| Formula | Space group | System | Method | Remark | Result |
|---|---|---|---|---|---|
| ScIrGe | Pnma | - | r2SCAN with spin–orbit coupling | The undoped crystal's own electrons and holes change the coefficient by 10 μV/K or more up to 10²¹ per cm³ at 300 K, up to 10²¹ at 600 K and up to 10²¹ at 900 K, and the second set's often at heavier doping and lower temperature too. Those values, of which some even have their sign reversed, hang on the overlap, and on giving electrons and holes the same relaxation time. HSE06 gives these bands no gap | thermoelectric power of the undoped crystal at 300 K with density-of-states scattering 6 μV/K; thermoelectric power of the undoped crystal at 600 K with density-of-states scattering 6 μV/K; thermoelectric power of the undoped crystal at 900 K with density-of-states scattering 2 μV/K |
| BaCaV2O7 | No. 62 | - | r2SCAN+U | - | formation energy from the elements -2.94 eV atom⁻¹ |
| Y4As2S3 | No. 164 | - | HSE | - | computed Eg (direct) 2.12 eV; computed band-gap energy (incl. SOC) 1.19 eV |
| Ra3SrPo4 | No. 65 | - | r2SCAN shifted to the HSE06 gap with spin–orbit coupling | - | computed optical absorption onset relative to Eg 0.28 eV; threshold energy for direct absorption of 10 per micrometer 2.16 eV; linear absorption coefficient (direct transitions, 589 nm) 8.4 per μm; η_max of an ideal 0.5 μm thick solar cell (direct transitions only) 25.9 % |
| Rb2Li2ThO4 | No. 12 | +0.75% biaxial strain in the (010) plane | DSH | - | computed smallest direct gap 6.901 eV |
| SrGa2Sn3 | Pmc21 | - | r²SCAN | - | magnetic moment per atom 0.00 μ_B/atom |
| Ba3VO6 | Cmc21 | - | HSE | - | largest unsigned sphere-projected magnetic moment among oxygen sites 0.52 μB |
| Ti4AuAlN2 | No. 187 | - | r²SCAN | - | 3d-projected local density of states at the Fermi level per eV per titanium atom 0.82; 5d-projected local density of states at the Fermi level per eV per gold atom 0.13; 3p-projected local density of states at the Fermi level per eV per aluminum atom 0.13; 2p-projected local density of states at the Fermi level per eV per nitrogen atom 0.036 |
| Cr5Si | No. 65 | at 5 GPa | N12 | - | magnetic moment per atom 0.28 μ_B/atom |
| Fm-3m BaF2(110) on P213 FeSi(110) | - | - | r2SCAN+rVV10 | - | work of separation 0.738 J/m²; minimum distance across the interface d_min 1.77 Å; interface dipole potential step ΔV -2.69 eV |
| Ti5Fe4In | No. 123 | - | r²SCAN | - | magnetic moment per atom 0.17 μ_B/atom |
| NiCu2Au | No. 47 | - | r²SCAN | - | volume-normalized absorption cross section of a small nanosphere in water (400–700 nm) 19 μm²/μm³; volume-normalized absorption cross section of a small nanosphere in water (700–1350 nm) 4.1 μm²/μm³ |